DFT results

r2SCAN meta-GGA predicts that SnRuCoMn (space group No. 47) has a cell volume V (Z = 1) of 57.70 Å³.
r2SCAN meta-GGA predicts that Cs2SrOsO6 (space group Fm-3m) has a cell volume V (Z = 4) of 674.7 Å³.
revPBE+D3(BJ) predicts that InGaNAs (space group Cm) has a cell volume V of 294.3 Å³, a number of formula units Z of 4 and a volume per atom of 18.39 Å³.
HSE06 hybrid DFT predicts that Zn3CdS3Se (space group No. 8) has a cell volume V of 353.4 Å³ and a number of formula units Z of 2.
DFT (PBE) gives TiHf2C2N (space group No. 156) a cell volume V (6 atoms) of 69.43 Å³.
vdW-DF3-opt2 gives LiBH4 (space group Pnma) a cell volume V of 198.0 Å³ and a number of formula units Z of 4.
HSE06 hybrid DFT gives AgPd2Hf (space group No. 139) a cell volume V (8 atoms) of 132.1 Å³ and a volume per atom of 16.51 Å³.
DFT (PBEsol) gives Sn3Sb2Se6 (space group No. 162) a cell volume V (Z = 1) of 306.9 Å³.
r2SCAN+U gives Mn7O8 (space group No. 5) a cell volume V (30 atoms) of 390.6 Å³ and a volume per atom of 13.02 Å³.
DFT-LDA predicts that Al12Ti (space group No. 204) has a cell volume V of 423.9 Å³, a number of formula units Z of 2 and a volume per atom of 16.30 Å³.
r2SCAN meta-GGA gives Ruddlesden–Popper V3Sr4O10 a cell volume V (Z = 2) of 410.0 Å³ and a volume per atom of 12.06 Å³.
PET-OMat-S (machine-learned potential) predicts that In5Ag3 (space group No. 38) has a cell volume V of 368.6 Å³ and a number of atoms in the cell of 16.
HSE06 hybrid DFT gives InZnZr (space group No. 194) a cell volume V (Z = 2) of 117.3 Å³.
r2SCAN+rVV10 gives C3H7CdCl2NO2 (space group No. 33) a cell volume V (64 atoms) of 677.1 Å³ and a volume per atom of 10.58 Å³.
r2SCAN meta-GGA gives SnCoLi2O4 (space group No. 10) a cell volume V (Z = 1) of 79.05 Å³ and a volume per atom of 9.881 Å³.
r2SCAN meta-GGA predicts that L12 AgPt3 (space group No. 221) has a cell volume V (4 atoms) of 62.48 Å³.
MACE-MPA-0 (machine-learned potential) predicts that Co2HfSi (space group No. 123) has a cell volume V (Z = 1) of 52.40 Å³ and a volume per atom of 13.10 Å³.
DFT (PBEsol) predicts that Ti2HfN3 (space group No. 164) has a cell volume V (6 atoms) of 60.14 Å³.
PET-MAD-S 1.6 (machine-learned potential) predicts that CdMgSe2 (space group No. 156) has a cell volume V of 110.2 Å³ and a number of formula units Z of 1.
PET-OMat-S (machine-learned potential) gives CuSrCl4 (space group No. 140) a cell volume V (Z = 4) of 612.8 Å³.
PET-OMat-S (machine-learned potential) predicts that lithium hexafluorovanadate(III) (space group No. 148) has a cell volume V (hexagonal axes, 60 atoms) of 663.3 Å³.
vdW-DF-cx gives AlPN2 (space group No. 187) a cell volume V of 49.87 Å³ and a number of atoms in the cell of 4.
PET-MAD-S 1.6 (machine-learned potential) gives Pb2CuZr (space group No. 129) a cell volume V (Z = 2) of 174.0 Å³.
MACE-MPA-0 (machine-learned potential) predicts that thortveitite-type manganese pyrovanadate has a cell volume V (Z = 2) of 297.2 Å³ and a volume per atom of 13.51 Å³.